SOGGA run on ScPt2In (#123) finished: wavenumber of the lowest-lying optical phonon at the Brillouin zone centre (negative if imaginary) = 93.57 cm^-1
HSE06 run on alpha-K3NiO2 finished: calculated minimum direct band gap = 3.10 eV
r2SCAN run on pyrochlore Dy2Ti2O7 finished: shear modulus of elasticity = 113 GPa, modulus of elasticity = 287 GPa
r2SCAN run on LaRuGe (P4/nmm) finished: unscreened plasma energy of the conduction electrons = 3.20 eV, unscreened plasma energy (minimum over polarisation directions) = 3.02 eV, energy of the lowest-lying plasmon = 11.38 eV, total solar absorptance of an opaque surface = 51 %, T_lum (film thickness 10 nm) = 27 %, hyperbolic bandwidth = 0.00 eV
HSE06 run on Mo3PtSe3STe4 (Cm) finished: mean density of states in a window of roughly ±0.4 eV centred on E_F = 0.193 states/eV per atom
r2SCAN+rVV10 run on SrLaBr5 (P21/m) finished: formation enthalpy = -2.27 eV atom⁻¹
r2SCAN and r2SCAN+rVV10 run on defect chalcopyrite ZnIn2Te4 finished: static dielectric constant ε_0 = 11.6
r2SCAN run on LaIn3S6 (#11) finished: hole effective mass along c = 0.75 m₀, hole effective mass along [010] = 1.7 m₀, hole effective mass along a* = 6.8 m₀
r2SCAN run on V4MoMn (#164) finished: largest local spin moment inside an integration sphere = 2.45 Bohr magnetons
r2SCAN run on Sr3LaNb3O12 (#146) finished: largest electro-optic tensor element r_ij = 7.05 pm/V, largest product of the cubed refractive index and the Pockels coefficient = 69.9 pm/V, maximum electro-optic figure of merit n³r/ε (ε along the field) = 1.53 pm/V
r2SCAN run on Zr3IrAu2Al3 (#189) finished: Zr 4d partial density of states at the Fermi level per eV per Zr atom = 0.82, Ir 5d partial density of states at the Fermi level per eV per Ir atom = 0.28, Au 5d partial density of states at the Fermi level per eV per Au atom = 0.12, Al 3p partial density of states at the Fermi level per eV per Al atom = 0.25
r2SCAN run on beta-NaFeO2-type LiGaS2 finished: n-type DOS effective mass = 0.43 m₀, effective density of states in the conduction band at 300 K = 7e+18 cm⁻³, energy separation to the next conduction band = 0.38 eV, hole effective mass = 1.2 m₀, hole DOS mass m_dh = 1.4 m₀, effective valence band density of states (300 K) = 4.2e+19 cm⁻³
SevenNet-l3i5 (machine-learned potential) run on LuCuO2 (P63/mmc), -1.5% biaxial strain in the (10-10) plane finished: volume = 14.3 Å³ per atom
r2SCAN shifted to the HSE06 gap run on Lu4Zr3O12 (#2) finished: long-wavelength index of refraction = 2.01, electronic part of the relative permittivity (ε_el) = 4.04, n(589 nm) = 2.04, long-wavelength Δn = 0.037, birefringence at 589 nm = 0.040, Abbe number (ν_d) = 46
r2SCAN run on SrFe4P12 (#204) finished: volume-normalized absorption cross section of a small nanosphere in water (400–700 nm) = 3.6 μm²/μm³, volume-normalized absorption cross section of a small nanosphere in water (700–1350 nm) = 2.2 μm²/μm³
r2SCAN run on orthorhombic GdScO3, (0 0 1) surface plane, terminated by 2 O over O, from the bulk band edges finished: VBM depth below vacuum = 6.01 eV
TASK run on Sc2S2Te (#71) finished: CBM effective mass = 0.87 m₀
r2SCAN run on La3Cu2Si3 (#63) finished: ε_2 at 3 eV excluding the intraband (Drude) term = 12, ε_2 at 5 eV excluding the intraband (Drude) term = 9.1
PET-MAD-S 1.6 (machine-learned potential) run on Mg9InGa2 (#123), Ge replacing Ga, 1/8 substitution finished: substitution energy E_sub = -0.03 eV
r2SCAN+U run on NiP2O7 (#4), 600 K finished: frequency at 50% cumulative lattice thermal conductivity for 100 nm grains = 98 cm^-1, frequency at 90% cumulative lattice thermal conductivity for 100 nm grains = 361 cm^-1
HISS+SOC run on In3AlAs2Sb2 (P3m1), (11-20) surface, 4.4 Å film finished: calculated VBM–CBM gap = 2.25 eV
r2SCAN run on Pd8GaAs2 (Immm) finished: Drude plasma energy ħΩ_p = 4.08 eV, v_F,rms = 5.37 ×10⁵ m/s, resistivity–mean free path product (ρλ) = 17.1 ×10⁻¹⁶ Ω m², smallest intraband plasma frequency = 3.72 eV, max. plasma freq. = 4.70 eV, best-axis ρλ = 13.6 ×10⁻¹⁶ Ω m²
r2SCAN+rVV10 run on TaNi2Te2S (#11) finished: C46 = 13.3 GPa
r2SCAN+rVV10 run on Tl(IO3)3 (#148) finished: mean atoms-in-molecules (AIM) charge on Tl = 1.80 e, mean atoms-in-molecules (AIM) charge on I = 2.71 e, mean atoms-in-molecules (AIM) charge on O = -1.10 e
r2SCAN with HSE06 band edges run on MoSi2 on diamond(001) (remark: this method failed its lab check) finished: electron barrier height = 4.60 eV, hole barrier height = 0.70 eV
r2SCAN+rVV10 with HSE06 band edges run on P42/mnm MnF2(110) on P63/mmc InGaO3(10-12) finished: barrier height for holes going from MnF2 to InGaO3 = 1.22 eV, barrier height for electrons going from InGaO3 to MnF2 = 2.74 eV
r2SCAN run on Ca2Au3Ga4Ge (#115) finished: density ρ = 8.43 g/cc
r2SCAN run on Y6C2NSe3 (C2/m) finished: mean atoms-in-molecules (AIM) charge on Y = 1.84 e, mean atoms-in-molecules (AIM) charge on C = -2.33 e, mean atoms-in-molecules (AIM) charge on N = -2.02 e, mean atoms-in-molecules (AIM) charge on Se = -1.44 e
r2SCAN run on PtAg4 (R-3m) finished: real permittivity ε′ at 633 nm = -13, imaginary part of the dielectric function at 633 nm = 6.8
r2SCAN run on PtNi3Si4 (#11), (0 1 0) surface plane, thickness t = 6.8 Å finished: mean density of states in a window of roughly ±0.2 eV centred on E_F = 0.408 states/eV per atom
HSE06 run on Rb3DySc2O6 (#193) finished: formation enthalpy = -2.75 eV atom⁻¹
HSE06 run on diamond-cubic Ge (Fd-3m), vacancy of Ge next to interstitial O (remark: shallow levels aren't counted) finished: most positive stable charge state = 0 e, minimum stable defect charge q = -2 e